Computed values

LaC$_{2}$IO$_{6}$ [C2/c, #15], at 300 K by r2SCAN => frequency below which phonons contribute 50% of κ$_{L}$ 49 1/cm, frequency below which phonons contribute 90% of κ$_{L}$ 117 1/cm